Computed values

Formula	Symmetry	Theory	Theoretical band gap [eV]	lab value
B1 rubidium chloride	-	HSE06@PBE	6.34	band gap = 8.3 eV
BiLuCl6	C2	DFT-HSE06	5.01	-
platinous sulfide	P4_2/mmc	DFT-HSE06	1.66	optical gap = 0.8 eV (300 K, direct)
Ru2YP2	I4/mmm	DFT-PBEsol	0.00	-
CuBiI4	Imma	DFT-HSE06	1.81	-
calcium metaborate	C2/c	DFT-HSE06	7.28	-
Cu2CsAs	Fd-3m	DFT-HSE06	2.04	-
double perovskite MgLa2GeO6	-	DFT-HSE06	6.00	-
zinc-blende magnesium selenide	-	DFT-HSE06	3.67	band gap = 4.05 eV (zinc blende, 300 K)
MoWSe2Te2	P3m1	optB88-vdW	0.41	-
Zr2CH	P3m1	DFT-PBE	0.00	-
Pb3SnC4O12	R3m	DFT-r2SCAN	3.50	-